Task: estimate the DFT (r2SCAN) result for MnVO$_{4}$ (manganese vanadium oxide) (#63).
Answer: conventional cell volume 284.6 Å³ and number of formula units Z 4

Task: estimate the PET-MAD-S 1.6 (machine-learned potential) result for Li$_{2}$SbVO$_{6}$ (#148).
Answer: conventional cell volume (hexagonal axes) 290.8 Å³ and number of atoms in the cell 30

Q: What does DFT (r2SCAN) give for BaAuF6 (C2/m)?
A: The conventional cell volume is 275.0 Å³ and the number of atoms in the cell is 16.

Q: What does DFT-PBEsol give for TiV$_{3}$In$_{2}$B$_{2}$ (titanium vanadium indium boride) (#156)?
A: The conventional cell volume is 113.3 Å³, the number of formula units Z is 1 and the volume per atom is 14.16 Å³.

Task: estimate the DFT (r2SCAN) result for BiLaO$_{2}$Se (#123).
Answer: conventional cell volume 196.9 Å³ and number of formula units Z 2

Task: estimate the DFT-PBEsol result for InAlN$_{2}$ (indium aluminum nitride) (#156).
Answer: conventional cell volume 51.45 Å³ and number of formula units Z 1

Task: estimate the MACE-MPA-0 (machine-learned potential) result for Mo$_{3}$Co$_{3}$Al$_{2}$ intermetallic (#155).
Answer: conventional cell volume (hexagonal axes, 24 atoms) 318.1 Å³

Task: estimate the DFT (r2SCAN) result for SnMg$_{2}$SeI$_{4}$ (#63).
Answer: conventional cell volume (Z = 4) 1371 Å³

Task: estimate the MACE-MPA-0 (machine-learned potential) result for Ga2NP (P3m1).
Answer: conventional cell volume (Z = 1) 64.40 Å³

Task: estimate the PET-OMat-S (machine-learned potential) result for GeBiSbSe$_{4}$ (#119).
Answer: conventional cell volume 384.1 Å³, number of formula units Z 2 and volume per atom 27.44 Å³

Q: What does rVV10 give for Ti3Cu2 (I4/mmm)?
A: The conventional cell volume (Z = 2) is 151.2 Å³ and the volume per atom is 15.12 Å³.

Q: What does HSE06+D3 give for NOCl (#62)?
A: The conventional cell volume (Z = 4) is 256.8 Å³.

Task: estimate the DFT (r2SCAN) result for CsBeF$_{3}$ (cesium beryllium fluoride) (#19).
Answer: conventional cell volume 365.1 Å³ and number of atoms in the cell 20

Task: estimate the hybrid DFT (HSE06) result for LaPdMnGe$_{2}$ (lanthanum palladium manganese germanide) (#119).
Answer: conventional cell volume 197.4 Å³, number of atoms in the cell 10 and volume per atom 19.74 Å³

Task: estimate the r2SCAN+rVV10 result for Al$_{2}$K$_{2}$As$_{2}$O$_{7}$ (#164).
Answer: conventional cell volume 207.7 Å³ and number of formula units Z 1

Q: What does DFT (r2SCAN) give for CaBePCl (P-3m1)?
A: The conventional cell volume is 163.6 Å³ and the number of formula units Z is 2.

Q: What does r2SCAN+rVV10 give for Be$_{4}$CdPoTe$_{4}$ (#44)?
A: The conventional cell volume is 499.2 Å³, the number of formula units Z is 2 and the volume per atom is 24.96 Å³.

Task: estimate the DFT (LDA) result for ilmenite-type MgGeO$_{3}$ (#148).
Answer: conventional cell volume (hexagonal axes, 30 atoms) 285.1 Å³

Task: estimate the MACE-MPA-0+D3(BJ) (machine-learned potential) result for In3Al2P5 (I-4m2).
Answer: conventional cell volume 469.0 Å³ and number of atoms in the cell 20

Q: What does DFT-PBEsol give for CrNiSe$_{2}$ (chromium nickel selenide) (#164)?
A: The conventional cell volume is 62.04 Å³ and the number of formula units Z is 1.

Q: What does r2SCAN+rVV10 give for Zn$_{3}$BeSe$_{4}$ (zinc beryllium selenide) (#215)?
A: The conventional cell volume is 168.0 Å³ and the number of formula units Z is 1.

Q: What does DFT (r2SCAN) give for Cu3 F12 Ru1 Tl2 (C2/m)?
A: The conventional cell volume (Z = 2) is 567.0 Å³ and the volume per atom is 15.75 Å³.

Task: estimate the PET-OMat-S (machine-learned potential) result for B2 KCl (#221).
Answer: conventional cell volume (Z = 1) 56.50 Å³

Q: What does DFT-PBEsol give for BiScO$_{3}$ (bismuth scandium oxide) (#62)?
A: The conventional cell volume (20 atoms) is 258.8 Å³.

Q: What does DFT (r2SCAN) give for Mg3YLu2Co2Au (Amm2)?
A: The conventional cell volume (18 atoms) is 357.5 Å³.

Q: What does hybrid DFT (HSE06) give for Zr$_{2}$CrAu intermetallic (#225) (remark: doubtful: a missing or small moment may come from starting with too little spin, or none)?
A: The conventional cell volume (16 atoms) is 292.2 Å³ and the volume per atom is 18.27 Å³.

Task: estimate the DFT (r2SCAN) result for HfPtIn intermetallic (#189).
Answer: conventional cell volume (9 atoms) 172.8 Å³

Task: estimate the r2SCAN+SOC result for BaCaSiBi (#47).
Answer: conventional cell volume 125.5 Å³ and number of atoms in the cell 4

Q: What does GFN1-xTB (tight binding) give for Al$_{2}$Ga$_{2}$As$_{3}$Sb (#160)?
A: The conventional cell volume (hexagonal axes, 24 atoms) is 573.7 Å³.

Task: estimate the DFT (r2SCAN) result for Nb$_{8}$In intermetallic (#69).
Answer: conventional cell volume 661.9 Å³ and number of formula units Z 4

Task: estimate the PET-OMAD-S (machine-learned potential) result for Ga$_{3}$NPAs (#156).
Answer: conventional cell volume 107.0 Å³ and number of atoms in the cell 6

Q: What does DFT-PBEsol give for PbTa5Ge6 (Cmmm)?
A: The conventional cell volume is 446.9 Å³ and the number of atoms in the cell is 24.